{"compound": "tetragonal ZrYSb", "space_group": "#139", "method": "r2SCAN+rVV10", "unit cell volume [Å³]": 301.7, "number of formula units Z": 4, "volume per atom [Å³]": 25.14}
{"compound": "tetragonal trilithium vanadate", "space_group": "#121", "method": "DFT-r2SCAN", "unit-cell volume (Z = 2) [Å³]": 168.0}
{"compound": "monoclinic ScInBN3", "space_group": "#8", "method": "DFT-PBEsol", "unit cell volume [Å³]": 136.1, "number of atoms in the cell": 12}
{"compound": "MnP-type chromium(III) phosphide", "method": "DFT-PBE", "volume of the conventional unit cell (Z = 4) [Å³]": 96.90}